First-principles data

* MgNiFeSnSe4 (space group Pmmm): r2SCAN+rVV10 conventional cell volume 344.5 Å³, number of atoms in the cell 16, volume per atom 21.53 Å³
* PdRh (space group P4/mmm): MACE-MPA-0 (machine-learned potential) unit cell volume 29.49 Å³, number of formula units Z 1
* Ca3Ag3AsP2 (space group P-62m): PET-MAD-S 1.6 (machine-learned potential) unit-cell volume 367.5 Å³, number of atoms in the cell 18
* Pt8Si3Ge (space group I4/mmm): PET-OMat-S (machine-learned potential) unit cell volume 385.8 Å³, number of formula units Z 2